DFT results

CrSi in P213, neutral Si vacancy, Si-rich | r2SCAN meta-GGA | defect formation enthalpy ΔH_f: 2.38 eV
Y2SiO5(−111)–Au(111) interface | r²SCAN+rVV10 (remark: this method failed a lab check: a work of adhesion's change between two substrates) | interfacial work of separation: 0.820 J/m² | work of adhesion (lesser of the work of separation and twice the metal surface energy): 0.817 J/m² | contact angle θ: 109 degrees